crystal & symmetry & method & remark & result \\
\hline
Ta$_{3}$NbC$_{4}$ & P4/mmm & GGA-PBEsol & - & conventional cell volume 87.66 Å³; number of atoms in the cell 8; volume per atom 10.96 Å³ \\
W$_{2}$Rh$_{3}$Zn & P4/mmm & PET-OMat-S (machine-learned potential) & - & unit cell volume (6 atoms) 87.58 Å³ \\
SrZrSb2 & R-3m & r²SCAN & - & unit cell volume (hexagonal axes, Z = 3) 365.7 Å³ \\
Te$_{2}$O$_{3}$F$_{2}$ & P-1 & r²SCAN+rVV10 & - & unit cell volume (14 atoms) 198.4 Å³; volume per atom 14.17 Å³ \\
Cs2In2(Te4O10)(TeO3)2 & P-1 & BLYP & - & cell volume V (26 atoms) 533.0 Å³ \\
Li2Mn3VO8 & R-3m & GGA-PBEsol & - & cell volume (hexagonal axes, Z = 3) 400.2 Å³; volume per atom 9.529 Å³ \\
Ba2SrSnHf4O12 & I4/mmm & r²SCAN & - & unit-cell volume (40 atoms) 565.2 Å³; volume per atom 14.13 Å³ \\
MgHgCdS$_{3}$ & P3m1 & LDA & - & cell volume 286.5 Å³; number of atoms in the cell 12; volume per atom 23.87 Å³ \\
TlAgS & C2/m & optB86b-vdW & - & cell volume (24 atoms) 602.2 Å³; volume per atom 25.09 Å³ \\
Hf$_{2}$TaV$_{3}$O$_{14}$ & R-3 & r²SCAN+U & - & unit-cell volume (hexagonal axes, Z = 6) 2141 Å³ \\
HfZr$_{2}$N$_{3}$ & P-3m1 & PET-OMAD-S (machine-learned potential) & - & conventional cell volume (12 atoms) 139.7 Å³; volume per atom 11.64 Å³ \\
Mn$_{2}$Sb & P4/nmm & GGA-PBEsol & not the ground state & unit-cell volume 93.23 Å³; number of atoms in the cell 6 \\
Na2Hg2CaBi2 & R-3m & PET-MAD-S 1.6 (machine-learned potential) & - & unit cell volume (hexagonal axes, Z = 3) 627.3 Å³ \\
Hf$_{2}$ZrCN$_{2}$ & I4/mmm & MACE-MPA-0 (machine-learned potential) & - & cell volume (Z = 2) 144.2 Å³ \\
Cs$_{2}$AgBr$_{7}$ & I4/mmm & PET-OMat-S (machine-learned potential) & - & cell volume V 791.8 Å³; number of formula units Z 2 \\
K$_{2}$Co$_{4}$Zn$_{2}$O$_{7}$ & P4$_{2}$/mnm & PBE+U & - & unit cell volume (Z = 2) 405.0 Å³; volume per atom 13.50 Å³ \\
Ni$_{2}$Sn$_{3}$ & P6$_{3}$/mmc & rMS-RPBEl & - & unit cell volume 186.8 Å³; number of formula units Z 2; volume per atom 18.68 Å³ \\
beta-Mg$_{2}$Si & - & HSE06 & - & cell volume V 253.5 Å³; number of formula units Z 4 \\
CaHOBr & P63mc & AM05 & - & unit cell volume (Z = 2) 137.6 Å³ \\
In4SnSb & P4/mmm & r²SCAN+SOC & - & unit cell volume 161.9 Å³; number of atoms in the cell 6 \\
MgInP & P3m1 & r²SCAN & - & cell volume V 67.54 Å³; number of formula units Z 1; volume per atom 22.51 Å³ \\
GaAlS2Se & Cm & HSE06 & - & cell volume 233.9 Å³; number of atoms in the cell 10; volume per atom 23.39 Å³ \\
CdSc2S4 & Ama2 & LDA & - & unit cell volume (28 atoms) 593.8 Å³; volume per atom 21.21 Å³ \\
Cu$_{2}$ZnSnS$_{4}$ & I-42m & HSEsol & - & cell volume 310.8 Å³; number of formula units Z 2 \\